Calculated properties

Task: estimate the r2SCAN+rVV10 result for BaSb2S4 in Cc, #9.
Answer: calculated minimum direct band gap 2.05 eV and calculated Eg (with SOC) 1.92 eV

Q: What does HSE06 give for fergusonite LuNbO4 in C2/c?
A: The calculated minimum direct band gap is 5.42 eV, the crystallographic density Dx is 7.73 g/cm³ and the decomposition energy (negative if stable) is -90 meV/atom.

Q: What does HSE06 give for ordered SnSe0.5S0.5 in R3m, #160?
A: The calculated minimum direct band gap is 0.36 eV, the crystallographic density Dx is 5.44 g/cm³ and the decomposition energy (negative if stable) is 69 meV/atom.

Q: What does HSE06 give for RuAg2Sr2O6 in C2/m, #12?
A: The calculated minimum direct band gap is 0.69 eV.

Task: estimate the HSE06 result for Na2Sr3PaSe6 in C2/m.
Answer: calculated minimum direct band gap 2.32 eV

Q: What does r2SCANh give for Al4CO4 in P21?
A: The calculated minimum direct band gap is 3.68 eV and the crystallographic density Dx is 2.88 g/cm³.

Q: What does HSE06 give for PtMnLi3O6 in C2, #5?
A: The calculated minimum direct band gap is 0.74 eV.

Q: What does HSE06 give for Ac2LaRb3O6 in C2/m, #12?
A: The calculated minimum direct band gap is 4.61 eV, the calculated Eg (with SOC) is 4.29 eV and the calculated minimum vertical band gap in the presence of SOC is 4.47 eV.

Task: estimate the r²SCAN result for AuZnAg2F6 in P-1, #2.
Answer: calculated minimum direct band gap 1.02 eV and calculated Eg (with SOC) 0.81 eV

Task: estimate the HSE06 result for Sr3Ga2ZrO8 in P-3m1.
Answer: calculated minimum direct band gap 5.16 eV and calculated Eg (with SOC) 5.12 eV

Task: estimate the HSE06 result for NpPaMnO6 in C2/c, #15.
Answer: calculated minimum direct band gap 2.90 eV

Task: estimate the r²SCAN result for iridium dinitride (IrN2) in P21/c, #14.
Answer: calculated minimum direct band gap 1.05 eV and calculated Eg (with SOC) 0.46 eV